{"formula": "MgRu2V", "sg": "No. 225", "case": "at 10 GPa", "xc": "LDA", "near-Fermi-level density of states (DOS, window half-width ≈ 0.2 eV) [states/eV per atom]": 0.855, "Fermi velocity averaged over the Fermi surface [10⁵ m/s]": 3.605}
{"formula": "Os4MnV5", "sg": "No. 123", "case": "on the lattice of V5MnFe4", "xc": "PBEsol", "near-Fermi-level density of states (DOS, window half-width ≈ 0.2 eV) [states/eV per atom]": 0.963}
{"formula": "ordered Sr0.5Ca0.5Br", "sg": "No. 166", "case": "+3% uniaxial strain along [1-100]", "xc": "r2SCAN", "near-Fermi-level density of states (DOS, window half-width ≈ 0.2 eV) [states/eV per atom]": 0.574, "Fermi velocity averaged over the Fermi surface [10⁵ m/s]": 3.135, "strain energy per atom [meV atom⁻¹]": 1.708, "uniaxial normal stress (compression negative) [GPa]": 0.438}
{"formula": "Ga2Ir", "sg": "No. 225", "xc": "N12-SX", "near-Fermi-level density of states (DOS, window half-width ≈ 0.2 eV) [states/eV per atom]": 0.352, "Fermi velocity averaged over the Fermi surface [10⁵ m/s]": 10.86}
{"formula": "NiTi4Hf2Sb", "sg": "No. 6", "case": "+0.8% biaxial strain in the (100) plane", "xc": "r2SCAN", "near-Fermi-level density of states (DOS, window half-width ≈ 0.2 eV) [states/eV per atom]": 0.926, "strain energy per atom [meV atom⁻¹]": 1.769, "avg. in-plane stress (+ = tension) [GPa]": 1.918}
{"formula": "TaTi2N3", "sg": "No. 71", "xc": "r2SCAN+D3(BJ)-ATM", "near-Fermi-level density of states (DOS, window half-width ≈ 0.2 eV) [states/eV per atom]": 0.406}
{"formula": "Au3Pt", "sg": "No. 47", "xc": "r2SCAN+SOC", "near-Fermi-level density of states (DOS, window half-width ≈ 0.2 eV) [states/eV per atom]": 0.379, "Fermi velocity averaged over the Fermi surface [10⁵ m/s]": 7.455}
{"formula": "Al2B", "sg": "P-3m1", "xc": "HSE06", "near-Fermi-level density of states (DOS, window half-width ≈ 0.2 eV) [states/eV per atom]": 0.242}